Calculations on Hg1 O6 Pb2 Zn1 (R3) with HSE12+SOC yield a computed minimum direct band gap of 0.913 eV.